Fe5BSi2 [I4/mcm] / GGA-PBEsol / E_form: -0.43 eV per atom
Sn4Fe2RuIrSr2 [C222], on the lattice of Sr2IrRuFe2Ge4 / LDA / net spin moment: 0.18 Bohr magnetons per atom
Ba2MgSbAs [Cmc21] / r2SCAN+rVV10 and r2SCAN / electron Fröhlich parameter αe: 1.01 / polaron binding energy for electrons: 20 meV / effective mass of the electron polaron: 0.46 m_e / hole polaron coupling constant (Froehlich alpha): 1.04 / binding energy E_pol of a hole polaron: 21 meV / effective mass of the hole polaron: 0.51 m_e
magnesium imide [P6/m], V(Mg) defect, site 6j at 0.07 0.43 0 / r2SCAN with HSE06 band edges / (+1/+2) CTL above the VBM: 1.20 eV / (+1/+2) CTL below the CBM: 2.31 eV